Within r2SCAN+rVV10, amorphous Se-S-Ge (27 at.% S and 16 at.% Ge, balance Se) (remark: a learned potential made the glass; this method failed its lab check; its conductivities tend to be low) is found to have an Allen–Feldman thermal conductivity κAF at 300 K of 0.128 W m-1 K-1 and a thermal diffusivity κ/(ρc) at 300 K of 0.0999 mm²/s.
amorphous tantalum gallium hafnium oxide (Ta0.72Ga0.17Hf0.11O2.275) was studied in r2SCAN+rVV10 (remark: a learned potential made the glass; this method failed its lab check; its conductivities tend to be low), where its Allen–Feldman thermal conductivity κAF at 300 K equals 0.690 W m-1 K-1 and its thermal diffusivity κ/(ρc) at 300 K equals 0.308 mm²/s.
amorphous Ga87Sn13 oxide was studied in r2SCAN+rVV10 (remark: a learned potential made the glass; this method failed its lab check; its conductivities tend to be low), where its Allen–Feldman thermal conductivity κAF at 300 K equals 0.897 W m-1 K-1 and its thermal diffusivity κ/(ρc) at 300 K equals 0.347 mm²/s.
amorphous Se-Ge-Te (31 at.% Ge and 17 at.% Te, balance Se) was studied in r2SCAN+rVV10 (remark: a learned potential made the glass; this method failed its lab check; its conductivities tend to be low), where its Allen–Feldman thermal conductivity κAF at 300 K equals 0.139 W m-1 K-1 and its thermal diffusivity κ/(ρc) at 300 K equals 0.112 mm²/s.
Within r2SCAN+rVV10, amorphous Si29.5Zr9.8O24.9N35.8 (remark: a learned potential made the glass; this method failed its lab check; its conductivities tend to be low) is found to have an Allen–Feldman thermal conductivity κAF at 300 K of 0.963 W m-1 K-1 and a thermal diffusivity κ/(ρc) at 300 K of 0.471 mm²/s.
amorphous lanthanum bismuth hafnium oxide (La0.5Bi0.39Hf0.11O1.555) was studied in r2SCAN+rVV10 (remark: a learned potential made the glass; this method failed its lab check; its conductivities tend to be low), where its Allen–Feldman thermal conductivity κAF at 300 K equals 0.610 W m-1 K-1 and its thermal diffusivity κ/(ρc) at 300 K equals 0.299 mm²/s.
amorphous aluminum lanthanum niobium oxide (Al0.55La0.29Nb0.16O1.66) was studied in r2SCAN+rVV10 (remark: a learned potential made the glass; this method failed its lab check; its conductivities tend to be low), where its Allen–Feldman thermal conductivity κAF at 300 K equals 0.869 W m-1 K-1 and its thermal diffusivity κ/(ρc) at 300 K equals 0.386 mm²/s.
amorphous Se-As-Ga (36 at.% As and 19 at.% Ga, balance Se) was studied in r2SCAN+rVV10 (remark: a learned potential made the glass; this method failed its lab check; its conductivities tend to be low), where its Allen–Feldman thermal conductivity κAF at 300 K equals 0.178 W m-1 K-1 and its thermal diffusivity κ/(ρc) at 300 K equals 0.122 mm²/s.
amorphous Si50La39Zr11 oxide was studied in r2SCAN+rVV10 (remark: a learned potential made the glass; this method failed its lab check; its conductivities tend to be low), where its Allen–Feldman thermal conductivity κAF at 300 K equals 0.632 W m-1 K-1 and its thermal diffusivity κ/(ρc) at 300 K equals 0.312 mm²/s.
amorphous Se-Sb-Ge (25 at.% Sb and 7 at.% Ge, balance Se) was studied in r2SCAN+rVV10 (remark: a learned potential made the glass; this method failed its lab check; its conductivities tend to be low), where its Allen–Feldman thermal conductivity κAF at 300 K equals 0.149 W m-1 K-1 and its thermal diffusivity κ/(ρc) at 300 K equals 0.114 mm²/s.
amorphous Si54N46 at 2.725 g/cm³ was studied in r2SCAN+rVV10 (remark: a learned potential made the glass; this method failed its lab check; its conductivities tend to be low), where its Allen–Feldman thermal conductivity κAF at 300 K equals 1.09 W m-1 K-1 and its thermal diffusivity κ/(ρc) at 300 K equals 0.564 mm²/s.
Within r2SCAN+rVV10, amorphous SiN1.083 (mass density 2.982 g cm⁻³) (remark: a learned potential made the glass; this method failed its lab check; its conductivities tend to be low) is found to have an Allen–Feldman thermal conductivity κAF at 300 K of 1.34 W m-1 K-1 and a thermal diffusivity κ/(ρc) at 300 K of 0.648 mm²/s.